PBEsol, quasi-harmonic to first order, at constant pressure predicts that MoHf2B2 in P4/mbm, no. 127 has a molar heat capacity Cp at 300 K using the PBEsol functional of 104.5 J/(mol K).

PBEsol, quasi-harmonic to first order, at constant pressure, with the electrons' part, if any gives In6HoNa in Fm-3m, no. 225 a molar heat capacity Cp at 300 K using the PBEsol functional of 206.4 J/(mol K).

PBEsol, quasi-harmonic to first order, at constant pressure, with the electrons' part, if any predicts that TiMo3B4 in Amm2 has a molar heat capacity Cp at 300 K using the PBEsol functional of 147.2 J/(mol K).

PBEsol, quasi-harmonic to first order, at constant pressure gives CuRbTe in P63/mmc, no. 194 a molar heat capacity Cp at 300 K using the PBEsol functional of 75.0 J/(mol K).